Computed values

When Ag5Bi2Br12 (P-1) is calculated with r²SCAN+rVV10, the g(EF) is 0.23 per eV per atom.

When La3SiO2N3 (Fmm2) is calculated with r2SCAN, the max. EO coefficient rij is 5.46 pm/V, the max. electro-optic FOM (n³r) is 86.2 pm/V and the maximum electro-optic figure of merit n³r/ε (ε along the field) is 2.12 pm/V.

We ran r²SCAN+rVV10 on Ba6AgP2 (P-31m) and found that its crystallographic density Dx is 3.84 g/cc.

When ordered Sn0.25Si0.75 (Imm2) (-1.6% uniaxial deformation along [001]) is calculated with GFN1-xTB (tight binding), the mean atomic volume is 24.0 Å^3/atom.

When a randomly substituted solid solution of Cu0.75Ag2.25PS4 (Pmn21) is calculated with r2SCAN, the mixing energy is 11.8 meV per atom, the Ω (regular solution model) is 0.167 eV per shared site, the crystallographic density Dx is 4.60 g/cc and the relative excess volume V^E/V_Vegard is -0.3 %.

We ran r²SCAN+rVV10 with HSE06 band edges on Y on the Cd site in CdInSbTe (R3m) (in the growth environment that most promotes this defect) and found that its E_f(q = +1, EF = E_VBM) is 0.78 eV and its E_f(q = 0, EF = E_VBM) is 1.58 eV.

We ran r2SCAN on Nb4CN3 (Fmm2) and found that its average bond length from C to its 6 closest atoms is 2.235 Å.

When La2Ni4SnSb3(001) (P-4m2) (La-terminated, with Sb beneath) is calculated with r2SCAN, the work function φ is 2.16 eV.

When a-Ag20S56Si24 is calculated with r²SCAN+rVV10 (remark: a learned potential made the glass; this method failed its lab check; its conductivities tend to be low), the Allen-Feldman thermal conductivity at 100 K is 0.195 W/m-K, the Allen-Feldman thermal conductivity at 150 K is 0.229 W/m-K, the Allen-Feldman thermal conductivity at 200 K is 0.248 W/m-K, the Allen-Feldman thermal conductivity at 250 K is 0.260 W/m-K, the Allen-Feldman thermal conductivity at 400 K is 0.277 W/m-K and the Allen-Feldman thermal conductivity at 500 K is 0.282 W/m-K.

When KLiSb2S4 (Cmcm) is calculated with r2SCAN, the mean Bader basin volume V_Bader of K is 21.2 Å3, the mean Bader basin volume V_Bader of Li is 3.3 Å3, the mean Bader basin volume V_Bader of Sb is 20.7 Å3 and the mean Bader basin volume V_Bader of S is 30.6 Å3.

When Sr4Ti4O11 (Amm2) is calculated with PBEsol, the magnetic moment is 0.08 μ_B/atom.

When Y2NpO6 (P42/mnm) is calculated with HSE06, the calculated energy gap is 3.72 eV.